## TaLi11RbSb3S16 (P21)
r2SCAN+rVV10 results
Wulff shape flatness: 2.83
fractional area of the dominant set of symmetry-equivalent faces on the Wulff polyhedron: 50 %
weighted surface energy γ̄ (Wulff shape): 0.28 J m-2
formation energy ΔE_f for a 5 nm crystallite: -1.001 eV/atom